Calculated properties

- NiLa4LiO8 (No. 65): r²SCAN+U unit cell volume 363.2 Å³, number of formula units Z 2